First-principles data

Within r2SCAN0, benitoite-type BaSi4O9 is found to have a unit cell volume of 339.1 Å³, a number of formula units Z of 2 and a volume per atom of 12.11 Å³.
Hf2Ti2CN3 [R3m, No. 160] was studied in DFT (PBEsol), where its unit cell volume (hexagonal axes) equals 253.5 Å³ and its number of atoms in the cell equals 24.
K2CeSe3 [C2/m, No. 12] was studied in r2SCAN+rVV10, where its unit cell volume (24 atoms) equals 742.6 Å³.
Within DFT (PBE), Zr3Si2B4 [Cmmm, No. 65] is found to have a unit cell volume (Z = 2) of 219.4 Å³.
Ga2S3 [R-3c, No. 167] was studied in DFT (PBE), where its unit cell volume (hexagonal axes) equals 562.0 Å³, its number of formula units Z equals 6 and its volume per atom equals 18.73 Å³.
Within DFT (PBEsol), Ba2Sr2SnS5 [P1] is found to have a unit cell volume of 283.0 Å³, a number of atoms in the cell of 10 and a volume per atom of 28.30 Å³.
HfZrCN [P4/mmm, No. 123] was studied in DFT (r2SCAN), where its unit cell volume (Z = 1) equals 49.00 Å³.
Within DFT (r2SCAN), Zn3NF3 [Pm-3m, No. 221] is found to have a unit cell volume (Z = 1) of 76.71 Å³.
ordered Ti4Si0.5Ge0.5C2S [Imm2, No. 44] was studied in DFT (PBEsol), where its unit cell volume equals 399.1 Å³ and its number of atoms in the cell equals 32.
Within DFT (r2SCAN), MgCoSi2 [Cmcm, No. 63] is found to have a unit cell volume of 217.1 Å³ and a number of formula units Z of 4.
ordered Mg0.25Zn0.75S0.5Te0.5 [C2, No. 5] was studied in HISS, where its unit cell volume (16 atoms) equals 393.2 Å³.
AgAuF4 [Immm, No. 71] was studied in DFT (r2SCAN), where its unit cell volume (24 atoms) equals 336.5 Å³.
Within DFT-LDA, CdIn2SnO6 [P-6m2, No. 187] is found to have a unit cell volume of 133.8 Å³ and a number of atoms in the cell of 10.
Within DFT-LDA, wurtzite AlSb is found to have a unit cell volume (4 atoms) of 113.5 Å³.
Within DFT (PBE), Sc3RuC4 [Immm, No. 71] is found to have a unit cell volume of 185.4 Å³ and a number of atoms in the cell of 16.
Tm2Hf2Mn4Si7 [I4/mmm, No. 139] was studied in DFT (PBE), where its unit cell volume (Z = 4) equals 909.6 Å³.
Within PET-OMAD-S (machine-learned potential), K2CdSnI6 [R3, No. 146] is found to have a unit cell volume (hexagonal axes, Z = 3) of 1226 Å³.
Within DFT-LDA, CaAg2In [Fm-3m, No. 225] is found to have a unit cell volume (16 atoms) of 318.2 Å³.
Within r2SCAN+rVV10, ordered Mg0.5Cd0.5S0.75Se0.25 [R3m, No. 160] is found to have a unit cell volume (hexagonal axes) of 589.4 Å³ and a number of atoms in the cell of 24.
Within DFT (r2SCAN), Y2AuGa3 [P3m1] is found to have a unit cell volume (6 atoms) of 124.4 Å³ and a volume per atom of 20.74 Å³.
Sc6AlGaSi4 [C2/m] was studied in vdW-DF3-opt2, where its unit cell volume equals 444.0 Å³ and its number of formula units Z equals 2.
SrCu2O2 [I41/amd] was studied in SevenNet-l3i5 (machine-learned potential), where its unit cell volume equals 300.9 Å³ and its number of atoms in the cell equals 20.
Within DFT (r2SCAN), Ge6Sb [R-3m] is found to have a unit cell volume (hexagonal axes, 42 atoms) of 1055 Å³ and a volume per atom of 25.13 Å³.
Within PET-OMat-S (machine-learned potential), YSc2AlN4 [Pmm2, No. 25] is found to have a unit cell volume of 94.06 Å³, a number of formula units Z of 1 and a volume per atom of 11.76 Å³.
Zn2SeO [P-4m2] was studied in DFT-LDA, where its unit cell volume equals 124.6 Å³ and its number of atoms in the cell equals 8.
Within rev-vdW-DF2, CuC4N3 [Ima2, No. 46] is found to have a unit cell volume of 446.4 Å³ and a number of atoms in the cell of 32.
Within PET-OMAD-S (machine-learned potential), ordered Sr2Ge0.5Sn0.5 [R-3m, No. 166] is found to have a unit cell volume (hexagonal axes, 18 atoms) of 693.9 Å³.
Ru9Pt [P-6m2, No. 187] was studied in SevenNet-l3i5 (machine-learned potential), where its unit cell volume (Z = 1) equals 141.5 Å³ and its volume per atom equals 14.15 Å³.
Within DFT (r2SCAN), RbCoO2 [I-42d, No. 122] is found to have a unit cell volume of 253.9 Å³ and a number of atoms in the cell of 16.
YRh3Sn2 [P6mm, No. 183] was studied in hybrid DFT (HSE06), where its unit cell volume (6 atoms) equals 116.9 Å³.
Within DFT (r2SCAN), ScHf6N [C2/c, No. 15] is found to have a unit cell volume of 644.5 Å³, a number of formula units Z of 4 and a volume per atom of 20.14 Å³.
Within DFT (r2SCAN), La2CrH6 [Fm-3m, No. 225] is found to have a unit cell volume (Z = 4) of 407.5 Å³.